First-principles data

We ran r²SCAN on La3ScO6 (space group Cmc21) and found that its C44 is 37.8 GPa, its C55 is 38.7 GPa and its C66 is 37.4 GPa. We ran r²SCAN on Ba3Au4Si4 (space group C2/m) and found that its C46 is 1.0 GPa. We ran r²SCAN on Sr3Pd4In4 (space group Immm) and found that its C44 is 17.5 GPa, its C55 is 16.1 GPa and its C66 is 48.2 GPa. When CsPtO2 (space group Cmcm) is calculated with r²SCAN+rVV10, the C11 is 22.0 GPa, the C12 is 26.5 GPa, the C13 is 17.9 GPa, the C22 is 59.5 GPa, the C23 is 27.5 GPa and the C33 is 191 GPa. When C13H13N3OS (space group P21) is calculated with r²SCAN+rVV10, the C44 is 3.3 GPa, the C55 is 1.8 GPa, the C66 is 19.3 GPa, the C15 is -0.4 GPa, the C25 is 0.6 GPa and the C35 is -0.6 GPa. We ran r²SCAN on Li6O(PO4)Cl (space group F-43m) and found that its C11 is 108 GPa, its C12 is 44.4 GPa and its C44 is 27.6 GPa. When SrNi2In (space group Pmma) is calculated with r²SCAN, the C44 is 34.6 GPa, the C55 is 13.0 GPa and the C66 is 61.8 GPa. We ran r²SCAN on Mg2Sc3TiS8 (space group R-3m) and found that its C11 is 123 GPa, its C12 is 61.9 GPa, its C13 is 49.4 GPa, its C33 is 127 GPa, its C44 is 25.6 GPa and its C14 is 10.1 GPa. When Rb2TiSi6O15 (space group Cc) is calculated with r²SCAN, the C11 is 118 GPa, the C12 is 3.1 GPa, the C13 is 25.8 GPa, the C22 is 85.8 GPa, the C23 is 6.9 GPa and the C33 is 108 GPa. We ran r²SCAN on V2Pd3Pt4 (space group C2/m) and found that its C11 is 329 GPa, its C12 is 174 GPa, its C13 is 144 GPa, its C22 is 301 GPa, its C23 is 183 GPa and its C33 is 348 GPa. We ran r²SCAN+U on NiGeO3 (space group R-3) and found that its C11 is 398 GPa, its C12 is 164 GPa, its C13 is 126 GPa, its C33 is 331 GPa, its C44 is 93.4 GPa and its C14 is 4.5 GPa. We ran r²SCAN+rVV10 on Sr2GeP2 (space group P21/c) and found that its C46 is -6.7 GPa. We ran r²SCAN+U on LaFeO4 (space group I41/amd) and found that its C11 is 171 GPa, its C12 is 26.3 GPa, its C13 is 82.0 GPa, its C33 is 286 GPa, its C44 is 28.3 GPa and its C66 is 4.3 GPa. When La2Mg3Ru2 (space group C2/m) is calculated with r²SCAN (remark: elastically unstable), the C11 is 61.4 GPa, the C12 is 48.9 GPa, the C13 is 33.4 GPa, the C22 is 89.2 GPa, the C23 is 45.7 GPa and the C33 is 71.7 GPa. We ran r²SCAN on TiFeP (space group Pnma) and found that its C11 is 319 GPa, its C12 is 141 GPa, its C13 is 71.7 GPa, its C22 is 284 GPa, its C23 is 103 GPa and its C33 is 281 GPa. We ran r²SCAN on BaIr2GeP (space group I4mm) and found that its C11 is 218 GPa, its C12 is 82.7 GPa, its C13 is 53.2 GPa, its C33 is 107 GPa, its C44 is 34.3 GPa and its C66 is 105 GPa.